Simulation summary

We ran r2SCAN on Cs4Au2O (C2/m) and found that its hole mass (along b) is 1.9 m_e and its hole mass (at 5° from a) is 22 m_e.
We ran r2SCAN+rVV10 on Rb3MnSc3S8 (R-3m) and found that its hole mass (in the ab plane) is 0.54 m_e and its hole mass (along c) is 12 m_e.
We ran r2SCAN on LiGeSe2 (P-1) and found that its hole mass (along [01−1]) is 0.45 m_e, its hole mass (at 2° from the normal to the bc plane) is 3.1 m_e and its hole mass (at 13° from [011]) is 9.3 m_e.
When FrAgAu2S2 (C2/m) is calculated with r2SCAN+rVV10, the hole mass (normal to the bc plane) is 0.40 m_e, the hole mass (along b) is 0.43 m_e and the hole mass (along c) is 1.1 m_e.